Calculated properties

## Sr2Fe2OS2Br2 (I4/mmm)
PBEsol+SOC results
remark: another spin order may be lower
net moment per formula unit: 7.74 μB

## Hf$_{15}$Ti$_7$RuWO$_{48}$ (Cmm2, No. 35)
r²SCANh results
net moment per formula unit: 0.00 μB

## KNdTe2 (R-3m)
HSE results
remark: other calculations of this phase find no net moment
net moment per formula unit: 3.0 μB

## RbBaIrH$_6$ (F$\bar{4}$3m, No. 216)
r²SCAN results
net moment per formula unit: 0.00 μB